Computed values

At the DFT-r2SCAN level, triclinic Ag₃P₂O₈ (space group P-1) shows a volume of the conventional unit cell (13 atoms) of 170.7 Å³.
According to DFT-r2SCAN, monoclinic ZnLiKTe₂ (space group C2/m) has a volume of the conventional unit cell of 596.1 Å³ and a number of formula units Z of 4.
According to DFT-r2SCAN, tetragonal B₁₈C₅N₁₇ (space group I-4) has a volume of the conventional unit cell (160 atoms) of 945.6 Å³ and a volume per atom of 5.910 Å³.
According to DFT-PBEsol, monoclinic HgAg₂SiS₃Se (space group Cm) has a volume of the conventional unit cell of 359.1 Å³ and a number of formula units Z of 2.